| formula | method | remark | result |
|---|---|---|---|
| bct In(101) on hexagonal WN(10-10), lattice match 2 | r2SCAN+rVV10 | - | W_sep 0.970 J m-2; shortest distance across the interface 2.35 angstrom; work function difference (film minus the substrate) -1.16 eV |
| Fm-3m Ar(111) on R-3 YI3(0001) | r2SCAN+rVV10 | - | W_sep 0.10 J m-2; shortest distance across the interface 3.99 angstrom; interface dipole barrier 0.00 eV |
| body-centered cubic Na(100) on cubic CoO(100) | r2SCAN+rVV10 | this method failed a lab check: work of separation | W_sep 0.675 J m-2 |
| Pbcn MgNb2O6(100) on Cmcm Ta3N5(001), fit 2 | r2SCAN+rVV10 | - | W_sep 1.86 J m-2; shortest distance across the interface 2.03 angstrom; interface dipole barrier -1.19 eV |
| I41/amd WB(001) on Fm-3m TaN(100) | r2SCAN+rVV10 | - | W_sep 4.46 J m-2; shortest distance across the interface 2.38 angstrom; work function difference (film minus the substrate) 1.55 eV |
| tetragonal PbTiO3(100) on tetragonal KrF2(101) | r2SCAN+rVV10 | - | W_sep 0.989 J m-2; shortest distance across the interface 1.78 angstrom; interface dipole barrier -2.41 eV |
| cubic NaBr(100) on orthorhombic CsPbBr3(010) | r2SCAN+rVV10 | - | W_sep 0.369 J m-2; shortest distance across the interface 3.00 angstrom; interface dipole barrier -0.489 eV |
| Fm-3m Pd(111) on P6/mmm SrAg5(0001) | r2SCAN+rVV10 | - | W_sep 2.97 J m-2; shortest distance across the interface 2.59 angstrom; work function difference (film minus the substrate) 1.68 eV |
| face-centered cubic Au(111) on orthorhombic Cu2ZnSiS4(110) | r2SCAN+rVV10 | this method failed a lab check: work of separation | W_sep 0.723 J m-2 |
| cubic Si(100) on orthorhombic Pb2OClF(010) | r2SCAN+rVV10 | - | W_sep 0.65 J m-2; shortest distance across the interface 2.22 angstrom; interface dipole barrier 0.09 eV |
| cubic GaAs(111)A on rhombohedral InSe(0001), lattice match 2 | r2SCAN+rVV10 | - | W_sep 0.370 J m-2; shortest distance across the interface 2.99 angstrom; interface dipole barrier 0.227 eV |
| hexagonal Nb3S4(10-10) on tetragonal Cr5B3(101) | r2SCAN+rVV10 | - | W_sep 2.64 J m-2; shortest distance across the interface 2.00 angstrom; work function difference (film minus the substrate) -1.31 eV |
| face-centered cubic Au(110) on β-ZrMo2O8(001), lattice match 2 | r2SCAN+rVV10 | this method failed a lab check: work of separation | W_sep 0.521 J m-2 |
| Na(110) on a ZrO2(210) (polar orthorhombic hafnia type) substrate | r2SCAN+rVV10 | this method failed a lab check: a work of adhesion's change between two substrates | W_sep 0.90 J m-2; adhesion work (no more than twice the surface energy of the metal) 0.53 J m-2; contact angle 0 deg |
| rhombohedral RbNdSe2(10-14) on cubic Ge(100) | r2SCAN+rVV10 | - | W_sep 0.782 J m-2; shortest distance across the interface 2.54 angstrom; interface dipole barrier -1.28 eV |
| cubic AlAs(110) on monoclinic Ba3As14(010) | r2SCAN+rVV10 | - | W_sep 0.518 J m-2; shortest distance across the interface 2.42 angstrom; interface dipole barrier -0.101 eV |
| rhombohedral PdCoO2(01-12) on zinc-blende BN(110) | r2SCAN+rVV10 | this method failed a lab check: work of separation | W_sep 0.98 J m-2 |
| Au(001) on an orthorhombic perovskite-type YAlO3(100) substrate | r2SCAN+rVV10 | this method failed a lab check: a work of adhesion's change between two substrates | W_sep 1.01 J m-2; adhesion work (no more than twice the surface energy of the metal) 1.01 J m-2; contact angle 106 deg |
| Cu(001) on a CrB-type NbB(010) substrate | r2SCAN+rVV10 | - | W_sep 3.61 J m-2; adhesion work (no more than twice the surface energy of the metal) 3.61 J m-2; contact angle 38 deg; interfacial spacing d 2.00 angstrom |
| P42/mnm TaO2(100) on R-3c IrF3(0001) | r2SCAN+rVV10 | this method failed a lab check: work of separation | W_sep 2.74 J m-2 |
| hexagonal Cr2AlC(0001) on cubic ScPtSb(110) | r2SCAN+rVV10 | this method failed a lab check: work of separation | W_sep 3.25 J m-2 |
| cubic CoSi2(111) on CsCl-type PrMg(111) | r2SCAN+rVV10 | - | W_sep 3.06 J m-2; shortest distance across the interface 2.62 angstrom; work function difference (film minus the substrate) 2.70 eV |
| monoclinic CuAl(10-1) on rhombohedral AlF3(0001) | r2SCAN+rVV10 | this method failed a lab check: work of separation | W_sep 0.95 J m-2 |
| cubic ZnSe(110) on orthorhombic SiS2(010), lattice match 4 | r2SCAN+rVV10 | - | W_sep 0.201 J m-2; shortest distance across the interface 3.06 angstrom; interface dipole barrier 0.283 eV |